{"compound": "triclinic Sc2Te3", "space_group": "P-1", "system": "neutral missing tellurium atom (v_Te) (5-fold site), 30-atom cell", "method": "r2SCAN", "average outward breathing displacement of the defect's nearest neighbours [angstrom]": 0.153, "largest atomic shift in the host crystal [angstrom]": 0.188}
{"compound": "hexagonal Na3P", "space_group": "P63/mmc", "system": "holes", "method": "HSE06+SOC", "Seebeck coefficient α for a doping density of 1e+18/cm³ at 300 K [μV K⁻¹]": 674, "Seebeck coefficient α for a doping density of 1e+19/cm³ at 300 K [μV K⁻¹]": 476, "Seebeck coefficient α for a doping density of 1e+20/cm³ at 300 K [μV K⁻¹]": 283, "Seebeck coefficient α for a doping density of 1e+21/cm³ at 300 K [μV K⁻¹]": 110}